Calculated properties

r2SCAN+rVV10 with HSE06 band edges run on film of W5Si3 (110) (I4/mcm) on Si (111) (Fd-3m) (remark: this method failed a lab check: a barrier's change between two metals on one substrate) finished: Schottky barrier Φ_n = 0.446 eV, Schottky barrier Φ_p = 0.670 eV
r2SCAN+rVV10 with HSE06 band edges run on Re (0001) on top of SnO2-terminated cubic perovskite-structured BaSnO3 (001) finished: Schottky barrier Φ_n = -0.223 eV
r2SCAN with HSE06 band edges run on PdCu3/c-BN (110) Schottky contact (remark: this method failed its lab check) finished: Schottky barrier Φ_n = 2.80 eV, Schottky barrier Φ_p = 2.98 eV
r2SCAN with HSE06 band edges run on LaSn3/ZnO (10-10) Schottky contact (remark: this method failed its lab check) finished: Schottky barrier Φ_n = -0.21 eV, Schottky barrier Φ_p = 2.71 eV
r2SCAN+rVV10 with HSE06 band edges run on film of TiAl (110) (P4/mmm) on ZnS (110) (F-43m) (remark: this method failed a lab check: a barrier's change between two metals on one substrate) finished: Schottky barrier Φ_n = 1.14 eV, Schottky barrier Φ_p = 2.26 eV
r2SCAN+rVV10 with HSE06 band edges run on NiAl(110) on ZrO2(111) (baddeleyite structure) finished: Schottky barrier Φ_n = 1.22 eV
r2SCAN with HSE06 band edges run on VGe2 on Ge(001) finished: Schottky barrier Φ_n = 0.60 eV, Schottky barrier Φ_p = 0.05 eV
HSE06 run on Ge_Si substitutional impurity at the TiN(111)∥Si(111) interface, 1.95×10¹⁴ per cm² (remark: an idealized interface; the same calculation in r2SCAN failed its lab check) finished: electron barrier height = 0.25 eV, valence-band Schottky barrier = 0.90 eV
r2SCAN with HSE06 band edges run on CoSi2/AlGaN2 (10-10) Schottky contact (remark: this method failed its lab check) finished: Schottky barrier Φ_n = 1.36 eV, Schottky barrier Φ_p = 2.82 eV
r2SCAN+rVV10 with HSE06 band edges run on film of VB2 (10-11) (P6/mmm) on CuGaS2 (101) (I-42d) (remark: this method failed a lab check: a barrier's change between two metals on one substrate) finished: Schottky barrier Φ_n = 1.18 eV, Schottky barrier Φ_p = 1.01 eV
r2SCAN with hybrid band edges run on Si0.9Ga0.1O1.42N0.35/4H-SiC gate stack (remark: a learned potential made the glass; this method failed a lab check: barrier for electrons) finished: conduction band offset ΔE_c (positive if lower in 4H-SiC) = 2.597 eV
r2SCAN+rVV10 with HSE06 band edges run on P63/mmc Hf2S(0001) on P63/mmc InSe(0001) (remark: this method failed a lab check: a barrier's change between two metals on one substrate) finished: Schottky barrier Φ_n = 0.703 eV, Schottky barrier Φ_p = 0.419 eV